DFT results

| Crystal | Symmetry | Functional | Remark | Result |
|---|---|---|---|---|
| tetragonal NpPt2Ge2 | I4/mmm | hybrid DFT (HSE06) | not the ground state; doubtful: it relaxed to a cell whose proportions differ from the given one's by over 8% | volume of the conventional unit cell 190.1 Å³; number of formula units Z 2 |
| monoclinic InGaAl4As4P2 | Cm | r2SCAN+D3(BJ) | - | volume of the conventional unit cell (24 atoms) 543.5 Å³ |
| tetragonal Li2PtSb2 | I4_1/amd | r2SCAN+rVV10 | - | volume of the conventional unit cell 389.2 Å³; number of formula units Z 4 |
| orthorhombic BaTaSbO5 | Pnma | DFT (r2SCAN) | - | volume of the conventional unit cell (Z = 4) 502.1 Å³ |
| Ca3Ag4Si3 | C2/m | DFT (r2SCAN) | - | volume of the conventional unit cell 1626 Å³; number of formula units Z 8 |
| hexagonal Rh6TlSb4 | P-6m2 | DFT (r2SCAN) | - | volume of the conventional unit cell 200.9 Å³; number of formula units Z 1 |
| monoclinic CuMg2InSe4 | Cm | r2SCAN+rVV10 | - | volume of the conventional unit cell (16 atoms) 402.1 Å³ |
| tetragonal Hf2ZrPbO8 | P-42m | DFT (PBEsol) | - | volume of the conventional unit cell 135.7 Å³; number of formula units Z 1 |
| tetragonal Hf2GeN4 | I-42d | r2SCAN+D3(BJ) | - | volume of the conventional unit cell (Z = 4) 353.2 Å³ |
| orthorhombic ZrVFe | Amm2 | DFT (r2SCAN) | - | volume of the conventional unit cell 377.5 Å³; number of atoms in the cell 24; volume per atom 15.73 Å³ |
| hexagonal Li2Er8H8S9 | P6_3/mmc | DFT (r2SCAN) | - | volume of the conventional unit cell (54 atoms) 784.1 Å³ |
| orthorhombic TiIrSi2 | Pmn2_1 | PET-OMat-S (machine-learned potential) | - | volume of the conventional unit cell (Z = 2) 113.9 Å³ |
| scheelite-type NaO4I | - | PET-MAD-S 1.6 (machine-learned potential) | - | volume of the conventional unit cell 334.5 Å³; number of formula units Z 4 |
| NaCu3Hf2O6 | C2/m | optB86b-vdW | - | volume of the conventional unit cell (Z = 2) 327.4 Å³ |
| La2YC3O9F3 | Amm2 | DFT (LDA) | - | volume of the conventional unit cell 410.3 Å³; number of atoms in the cell 36; volume per atom 11.40 Å³ |
| Mg2Co3Fe3C2 | P-4m2 | DFT (PBEsol) | - | volume of the conventional unit cell 105.8 Å³; number of atoms in the cell 10 |
| trigonal Cd3ZnSe4 | P3m1 | Stillinger-Weber (force field) | - | volume of the conventional unit cell 210.6 Å³; number of formula units Z 1 |
| trigonal LiInSiF6 | P312 | DFT (r2SCAN) | - | volume of the conventional unit cell (9 atoms) 129.4 Å³; volume per atom 14.38 Å³ |
| tetragonal MnPd8 | I4/mmm | MACE-MPA-0 (machine-learned potential) | - | volume of the conventional unit cell (18 atoms) 277.3 Å³ |
| hexagonal Mo2N (dimolybdenum nitride) | P6_3/mmc | DFT (r2SCAN) | - | volume of the conventional unit cell 72.08 Å³; number of formula units Z 2; volume per atom 12.01 Å³ |
| tetragonal Mg5S3Te2 | I-4m2 | DFT (r2SCAN) | - | volume of the conventional unit cell 532.4 Å³; number of formula units Z 2; volume per atom 26.62 Å³ |
| orthorhombic TaAsPCl13 | Cmc2_1 | r2SCAN+rVV10 | - | volume of the conventional unit cell 1775 Å³; number of formula units Z 4 |
| PbGe5 | P21/m | MACE-MPA-0 (machine-learned potential) | - | volume of the conventional unit cell (Z = 2) 312.1 Å³ |
| rhombohedral CdZnTe2 | R3m | MACE-MPA-0 (machine-learned potential) | - | volume of the conventional unit cell (hexagonal axes) 398.8 Å³; number of atoms in the cell 12 |